Y2Fe2RhIr2B4 in Fmmm / r2SCAN meta-GGA / mean Bader charge on yttrium atoms 1.78 e / mean Bader charge on iron atoms -0.09 e / mean Bader charge on rhodium atoms -0.56 e / mean Bader charge on iridium atoms -0.66 e / mean Bader charge on boron atoms -0.38 e
AgAu2O4 in #88 / r2SCAN meta-GGA / mean Bader charge on silver atoms 1.05 e / mean Bader charge on gold atoms 1.16 e / mean Bader charge on oxygen atoms -0.84 e
Sr4RhGa3 in #25 / r2SCAN meta-GGA / mean Bader charge on strontium atoms 1.27 e / mean Bader charge on rhodium atoms -1.68 e / mean Bader charge on gallium atoms -1.13 e
AgIn8Ga2 in Immm / r2SCAN meta-GGA / mean Bader charge on silver atoms -0.29 e / mean Bader charge on indium atoms 0.09 e / mean Bader charge on gallium atoms -0.20 e
Rb2TcBr4Cl2 in I4/mmm / r²SCAN+rVV10 / mean Bader charge on rubidium atoms 0.87 e / mean Bader charge on technetium atoms 1.53 e / mean Bader charge on bromine atoms -0.52 e / mean Bader charge on chlorine atoms -0.59 e
FeRhSb6 in #12 / r2SCAN meta-GGA / mean Bader charge on iron atoms 0.07 e / mean Bader charge on rhodium atoms -0.61 e / mean Bader charge on antimony atoms 0.09 e
LaMg2Ga4 in #71 / r2SCAN meta-GGA / mean Bader charge on lanthanum atoms 1.41 e / mean Bader charge on magnesium atoms 1.50 e / mean Bader charge on gallium atoms -1.10 e
Fe8Sn2B3 in #59 / r2SCAN meta-GGA / mean Bader charge on iron atoms 0.28 e / mean Bader charge on tin atoms -0.14 e / mean Bader charge on boron atoms -0.65 e
GaAlN2 in #156 / r2SCAN meta-GGA / mean Bader charge on gallium atoms 1.65 e / mean Bader charge on aluminum atoms 2.48 e / mean Bader charge on nitrogen atoms -2.07 e
12H-Na2Ba6Mn2Ru2O17 / r²SCAN+U / mean Bader charge on sodium atoms 0.88 e / mean Bader charge on barium atoms 1.62 e / mean Bader charge on manganese atoms 1.94 e / mean Bader charge on ruthenium atoms 2.01 e / mean Bader charge on oxygen atoms -1.14 e
C13H16ClN3O2S in P-1 / r²SCAN+rVV10 / mean Bader charge on carbon atoms 0.27 e / mean Bader charge on hydrogen atoms 0.21 e / mean Bader charge on oxygen atoms -1.24 e / mean Bader charge on nitrogen atoms -1.32 e / mean Bader charge on sulfur atoms -0.14 e / mean Bader charge on chlorine atoms -0.27 e
K2AcRhO5 in Immm / r2SCAN meta-GGA / mean Bader charge on potassium atoms 0.83 e / mean Bader charge on rhodium atoms 1.79 e / mean Bader charge on actinium atoms 2.28 e / mean Bader charge on oxygen atoms -1.15 e
Ba2BiGaO6 in #166 / r2SCAN meta-GGA / mean Bader charge on barium atoms 1.62 e / mean Bader charge on bismuth atoms 2.54 e / mean Bader charge on gallium atoms 1.98 e / mean Bader charge on oxygen atoms -1.29 e
Zr4SiC2 in #63 / r2SCAN meta-GGA / mean Bader charge on zirconium atoms 1.55 e / mean Bader charge on silicon atoms -1.86 e / mean Bader charge on carbon atoms -2.16 e
SrMnAl4 in #51 / r2SCAN meta-GGA / mean Bader charge on strontium atoms 1.26 e / mean Bader charge on manganese atoms -2.70 e / mean Bader charge on aluminum atoms 0.36 e
BaRh3 in #166 / r2SCAN meta-GGA / mean Bader charge on barium atoms 1.16 e / mean Bader charge on rhodium atoms -0.39 e